Calculated properties

Compound	Symmetry	Theory	Result
triclinic CdIn₂Se₃S	P1, No. 1	MACE-MPA-0+D3(BJ) (machine-learned potential)	unit cell volume 195.5 Å³; number of atoms in the cell 7
tetragonal rubidium tetraperoxoniobate	I4̄2m, No. 121	r²SCANh	unit cell volume 400.3 Å³; number of formula units Z 2; volume per atom 16.68 Å³
V	Im-3m	r²SCAN+D3(BJ)	cell volume V 26.02 Å³; number of atoms in the cell 2
HgZnSeS	P3m1	r²SCAN+rVV10	conventional cell volume 95.72 Å³; number of formula units Z 1
monoclinic Be₂Zn₂TeSe₃	C2, No. 5	HSE06	unit cell volume 338.9 Å³; number of formula units Z 2
trigonal Cu₂In₃	P3̄m1, No. 164	r²SCAN-L	volume of the conventional unit cell 98.55 Å³; number of formula units Z 1
Heusler TiCu2In	Fm-3m	PBEsol+SOC	volume of the unit cell (16 atoms) 234.4 Å³
orthorhombic lanthanum tantalate	-	PBEsol	volume of the conventional unit cell (Z = 4) 323.8 Å³; volume per atom 13.49 Å³
CaCu3Os4O12	Im-3	r²SCAN+U	unit cell volume 420.0 Å³; number of formula units Z 2
orthorhombic Mn₅Pd	Pmmm, No. 47	PBEsol	unit cell volume (6 atoms) 66.76 Å³
monoclinic AgCu₇O₄	C2/m, No. 12	PBEsol	conventional cell volume (24 atoms) 312.2 Å³
orthorhombic Hf₂Zr₂CuAu	Cmmm, No. 65	r2SCAN	unit cell volume 239.0 Å³; number of atoms in the cell 12
orthorhombic C₆H₉FO₄	P2₁2₁2₁, No. 19	HSE06+D3(BJ)	unit-cell volume (80 atoms) 718.6 Å³
orthorhombic Ga₅AlN₆	Pmm2, No. 25	PBEsol	unit cell volume (Z = 1) 134.5 Å³; volume per atom 11.21 Å³
trigonal SmHf₂N₃	P3̄m1, No. 164	r2SCAN	unit cell volume (6 atoms) 76.98 Å³; volume per atom 12.83 Å³
CaS2	I4/mcm	PET-OMAD-S (machine-learned potential)	unit cell volume (Z = 4) 240.9 Å³